Simulation summary

| formula | space group | method | result |
|---|---|---|---|
| oP10-FeB$_{4}$ | - | DFT (r2SCAN) | average linear coefficient of thermal expansion (CTE) at 1000 K 9.6 ×10⁻⁶ K⁻¹ |
| ScAl7N8 | Cm | DFT (r2SCAN) | average linear coefficient of thermal expansion (CTE) at 1300 K 5.9 ×10⁻⁶ K⁻¹ |
| phenacite-type Ge$_{3}$N$_{4}$ | - | DFT (r2SCAN) | average linear coefficient of thermal expansion (CTE) at 100 K 0.0 ×10⁻⁶ K⁻¹; average linear coefficient of thermal expansion (CTE) at 200 K 0.8 ×10⁻⁶ K⁻¹; average linear coefficient of thermal expansion (CTE) at room temperature 1.7 ×10⁻⁶ K⁻¹; average linear coefficient of thermal expansion (CTE) at 400 K 2.3 ×10⁻⁶ K⁻¹; average linear coefficient of thermal expansion (CTE) at 500 K 2.8 ×10⁻⁶ K⁻¹; average linear coefficient of thermal expansion (CTE) at 700 K 3.3 ×10⁻⁶ K⁻¹ |
| orthorhombic YF$_{3}$ | Pnma, orthorhombic | DFT (r2SCAN) | average linear coefficient of thermal expansion (CTE) at 100 K 7.3 ×10⁻⁶ K⁻¹; average linear coefficient of thermal expansion (CTE) at 200 K 12.7 ×10⁻⁶ K⁻¹; average linear coefficient of thermal expansion (CTE) at room temperature 14.8 ×10⁻⁶ K⁻¹; average linear coefficient of thermal expansion (CTE) at 400 K 15.6 ×10⁻⁶ K⁻¹; average linear coefficient of thermal expansion (CTE) at 500 K 16.1 ×10⁻⁶ K⁻¹ |
| WMo$_{3}$ | Fm-3m, cubic | DFT (r2SCAN) | average linear coefficient of thermal expansion (CTE) at 100 K 2.9 ×10⁻⁶ K⁻¹; average linear coefficient of thermal expansion (CTE) at 200 K 4.4 ×10⁻⁶ K⁻¹; average linear coefficient of thermal expansion (CTE) at room temperature 4.8 ×10⁻⁶ K⁻¹; average linear coefficient of thermal expansion (CTE) at 400 K 5.0 ×10⁻⁶ K⁻¹; average linear coefficient of thermal expansion (CTE) at 500 K 5.1 ×10⁻⁶ K⁻¹; average linear coefficient of thermal expansion (CTE) at 700 K 5.2 ×10⁻⁶ K⁻¹ |